Computed values

| Crystal | Space group | Method | V/N [Å^3/atom] |
|---|---|---|---|
| UAgFrSe3 | Cmcm, no. 63 | r²SCAN+rVV10 | 30.8 |